formula	symmetry	theory	result
Li5Hg2Bi	P4/mmm	r2SCAN+rVV10	cell volume V 146.9 Å³; number of formula units Z 1
BaLiP	P63/mmc	PBEsol	cell volume V 148.1 Å³; number of atoms in the cell 6
SiIn	Fm-3m	PBE	cell volume V (8 atoms) 179.1 Å³
Na3GaI4	I4/mmm	r2SCAN	cell volume V (16 atoms) 546.9 Å³
monoclinic VWCN	Pm, no. 6	PBEsol	cell volume V (8 atoms) 75.15 Å³
rhombohedral SrNiF6	R-3, no. 148	HSE06	cell volume V (hexagonal axes, 24 atoms) 297.4 Å³
tetragonal WPt8	I4/mmm, no. 139	r2SCAN	cell volume V (18 atoms) 274.9 Å³
Cs2NiMnO4	P2	r2SCAN+U	cell volume V (16 atoms) 291.0 Å³; volume per atom 18.19 Å³